Calculated properties

At the r²SCAN+DMFT at 600 K with a fixed double counting level, ZrTiC₂ (R3̄m, no. 166) shows a magnetic-ion share of the DMFT DOS at the gap edge where that share is smaller (0 if gapless or if a wide band sets the gap) of 0.00 % and an electronic heat capacity coefficient by DMFT of 1.28 mJ/(mol K²).

At the r²SCAN level, BaVSeS₂ (Amm2, no. 38) shows an E_above_hull of 54 meV atom⁻¹, an atomisation energy per atom of 4.60 eV atom⁻¹, a Fermi-level density of states of 0.42 per eV per atom, a band value of the electronic specific heat coefficient of 4.95 mJ/(mol K²) and a density ρ of 4.69 g/cc.

At the r²SCAN level, Ba₄Ag₃In (Pmm2, no. 25) shows an E_above_hull of 28 meV atom⁻¹, an atomisation energy per atom of 2.71 eV atom⁻¹, a Fermi-level density of states of 0.62 per eV per atom, a band value of the electronic specific heat coefficient of 11.68 mJ/(mol K²) and a density ρ of 5.45 g/cc.

According to r²SCAN, Ce₅ZrN₆ (C2/m, no. 12) has an E_above_hull of 16 meV atom⁻¹, an atomisation energy per atom of 6.26 eV atom⁻¹, a Fermi-level density of states of 0.87 per eV per atom, a band value of the electronic specific heat coefficient of 24.5 mJ/(mol K²) and a density ρ of 7.83 g/cc.

According to r²SCAN, Hf₃FeRu₄ (P4/mmm, no. 123) has an E_above_hull of 36 meV atom⁻¹, an atomisation energy per atom of 6.73 eV atom⁻¹, a Fermi-level density of states of 0.25 per eV per atom, a band value of the electronic specific heat coefficient of 4.72 mJ/(mol K²), a density ρ of 12.93 g/cc and a formation energy with SOC of -0.620 eV atom⁻¹.

According to r²SCAN, Ag6CoF12 (R-3) has an E_above_hull of 1 meV atom⁻¹, an atomisation energy per atom of 3.18 eV atom⁻¹, a Fermi-level density of states of 0.24 per eV per atom, a band value of the electronic specific heat coefficient of 10.6 mJ/(mol K²) and a density ρ of 5.86 g/cc.

At the r²SCAN level, NdNiGa (Pnma, no. 62) shows an E_above_hull of 0.0 meV atom⁻¹, a Fermi-level density of states of 0.63 per eV per atom, a band value of the electronic specific heat coefficient of 4.44 mJ/(mol K²) and a density ρ of 7.99 g/cc.

At the r²SCAN+rVV10 level, NaAg2Np3S8 (R3m) shows an E_above_hull of 92 meV atom⁻¹, an atomisation energy per atom of 4.64 eV atom⁻¹, a Fermi-level density of states of 0.21 per eV per atom, a band value of the electronic specific heat coefficient of 6.9 mJ/(mol K²), a density ρ of 5.80 g/cc and a formation energy with SOC of -1.291 eV atom⁻¹.

At the r²SCAN level, V₂CoPd (P4/mmm, no. 123) shows an E_above_hull of 67 meV atom⁻¹, an atomisation energy per atom of 4.69 eV atom⁻¹, a Fermi-level density of states of 0.83 per eV per atom, a band value of the electronic specific heat coefficient of 7.88 mJ/(mol K²) and a density ρ of 8.57 g/cc.

At the PBEsol+DMFT level, Ni₂In (Fd3̄m, no. 227) shows a Sommerfeld parameter γ of 17.403 mJ/(mol K²).

According to r²SCAN, Ti₅TaC₃ (C2/m, no. 12) has an E_above_hull of 28 meV atom⁻¹, an atomisation energy per atom of 6.75 eV atom⁻¹, a Fermi-level density of states of 0.53 per eV per atom, a band value of the electronic specific heat coefficient of 11.25 mJ/(mol K²), a density ρ of 6.34 g/cc and a formation energy with SOC of -0.725 eV atom⁻¹.

According to r²SCAN, Ca3Cu2Sb3 (Cmcm) has an E_above_hull of 91 meV atom⁻¹, an atomisation energy per atom of 3.49 eV atom⁻¹, a Fermi-level density of states of 0.27 per eV per atom, a band value of the electronic specific heat coefficient of 5.12 mJ/(mol K²), a density ρ of 5.20 g/cc and a formation energy with SOC of -0.777 eV atom⁻¹.